Calculated properties

| formula | symmetry | method | result | experiment |
|---|---|---|---|---|
| La2MgMnO6 | R-3 | r²SCAN+U | E above hull 0.0 meV/atom; density 6.45 g/cm³ | - |
| RbCuThS3 | Cmcm | r²SCAN+rVV10 | E above hull 0.0 meV/atom; atomization energy per atom 5.12 eV/atom; density 5.14 g/cm³; formation energy E_f calculated with spin–orbit coupling (SOC) -1.692 eV/atom | - |
| triclinic C22H4F10N4O2 | P-1 | r²SCAN+rVV10 | E above hull 350 meV/atom; atomization energy per atom 5.51 eV/atom; density 2.06 g/cm³ | - |
| NaPu2F7 | R-3m | r²SCAN+U | E above hull 64 meV/atom; density 6.75 g/cm³ | - |
| monoclinic C12H13CdNO6S2 | P21 | r²SCAN+rVV10 | E above hull 220 meV/atom; atomization energy per atom 4.75 eV/atom; density 2.04 g/cm³ | - |
| C20H10F10 | P-1 | r²SCAN+rVV10 | E above hull 324 meV/atom; atomization energy per atom 5.18 eV/atom; density 1.81 g/cm³ | - |
| elpasolite Cs2NaGdBr6 | - | r²SCAN+rVV10 | E above hull 0.0 meV/atom; atomization energy per atom 3.68 eV/atom; density 4.31 g/cm³ | density = 4.19 g/cm³ |
| triclinic Mg2InWO6 | P1 | r²SCAN+U | E above hull 60 meV/atom; density 6.59 g/cm³ | - |
| Ca6Cr2N6H | R-3 | DFT (r2SCAN) | E above hull 0.0 meV/atom; atomization energy per atom 4.46 eV/atom; density 3.35 g/cm³ | - |
| trigonal PbGa2Cl2F6 | P-3m1 | r²SCAN+rVV10 | E above hull 147 meV/atom; atomization energy per atom 3.95 eV/atom; density 3.98 g/cm³; formation energy E_f calculated with spin–orbit coupling (SOC) -2.356 eV/atom | - |
| triclinic Cs2HgBe2I6 | P-1 | r²SCAN+rVV10 | E above hull 61 meV/atom; atomization energy per atom 2.69 eV/atom; density 4.53 g/cm³; formation energy E_f calculated with spin–orbit coupling (SOC) -0.958 eV/atom | - |
| triclinic RbCrAs2O7 | P-1 | r²SCAN+U | E above hull 0.0 meV/atom; density 4.17 g/cm³ | - |